When orthorhombic CoO2 (Pbcn, no. 60) is calculated with r2SCAN, the magnetic moment per formula unit is 1.00 μB.
We ran r2SCAN on cubic MgHfPtZn (F-43m, no. 216) and found that its magnetic moment per formula unit is 0.00 μB.